Calculated properties

magnesium beryllium carbide (MgBeC) in P4/nmm, no. 129 / r2SCAN, of the electrons alone / index of refraction: 2.809 / linear birefringence: 0.116